Simulation summary

Ge1 Sc2 Zn3 [Pmc2<sub>1</sub>, no. 26], (011) surface by RPBE (remark: on the first side of (011), next to Ge, Sc and Zn) => RPBE dissociative adsorption energy of N<sub>2</sub> (adjacent fragments) -2.00 eV